DFT results

| crystal | symmetry | theory | result |
|---|---|---|---|
| Cr2YSi2C | P4/mmm | r2SCAN meta-GGA | highest spin moment in any atom-centred sphere 1.35 μB; energy difference E_non-AM − EAM between the most stable non-altermagnetic and altermagnetic orders -186 meV per magnetic atom |
| CeMnO(AsO4) | C2/c | r2SCAN+U | E_hull 160 meV atom⁻¹; crystal density 4.28 g/cm3 |
| SnGaPdBa | R3m | r2SCAN meta-GGA | Ba-site Vzz -8.37 ×10²¹ V/m²; EFG asymmetry (Ba) 0.00; size of the Ba NMR quadrupolar coupling CQ 47.8 MHz; highest nuclear quadrupole resonance frequency of barium 23.9 MHz; Pd-site Vzz 5.65 ×10²¹ V/m²; EFG asymmetry (Pd) 0.00 |
| Eu7Cl2F12 | P-6 | r2SCAN meta-GGA | spin splitting between the valence band edges 5.96 eV; CBM offset between the two spin channels 0.49 eV |